Calculated properties

SbAs$_{3}$S$_{6}$ (P$\bar{1}$, no. 2) by r2SCAN+rVV10 => conventional cell volume 486.2 Å³, number of formula units Z 2